r2SCAN+U shifted to the HSE06 gap gives MgMn6O12 (space group Cc) a refractive index in the long-wavelength limit of 2.39, a high-frequency dielectric constant of 5.72, a refractive index at 589 nm of 2.55, a double refraction at long wavelengths of 0.261, a birefringence (λ = 589 nm) of 0.273 and an Abbe number of 11.